Simulation summary

1. BaLaSmCuO₅ in No. 65, temperature: 300: Boltzmann equation in the hybrid HSE06 mean frequency-normalised phonon linewidth at 300 K from HSE06 Boltzmann transport 3.74 %, proportion of lattice thermal conductivity due to interband phonon tunnelling at 300 K (Boltzmann transport, HSE06) 21.08 %
2. SrAg2SnS4 in I222: Boltzmann equation in the hybrid HSE06 mean frequency-normalised phonon linewidth at 300 K from HSE06 Boltzmann transport 13.42 %
3. rock salt scandium arsenide, temperature: 300, grain: 20: Boltzmann equation in the hybrid HSE06 mean frequency-normalised phonon linewidth at 300 K from HSE06 Boltzmann transport 0.46 %, proportion of lattice thermal conductivity due to interband phonon tunnelling at 300 K (Boltzmann transport, HSE06) 0.26 %